The random-alloy phase of Fe3B0.25C0.75 in Pnma, no. 62 was studied in r2SCAN meta-GGA, where its mean sizes of spin moments in atomic spheres (Fe) equals 2.42 μB, its mean sizes of spin moments in atomic spheres (C) equals 0.17 μB and its mean sizes of spin moments in atomic spheres (B) equals 0.20 μB.

Within r2SCAN meta-GGA, the random-alloy phase of Mn0.75Sc0.25CoSi in Pnma, no. 62 is found to have a mean sizes of spin moments in atomic spheres (Mn) of 3.48 μB, a mean sizes of spin moments in atomic spheres (Sc) of 0.12 μB, a mean sizes of spin moments in atomic spheres (Co) of 0.63 μB and a mean sizes of spin moments in atomic spheres (Si) of 0.07 μB.